{"compound": "NNa₂Sr₂", "space_group": "P3̄m1", "method": "time-dependent r2SCAN", "energy of the dominant peak in the electron energy-loss spectrum from time-dependent DFT [eV]": 6.0}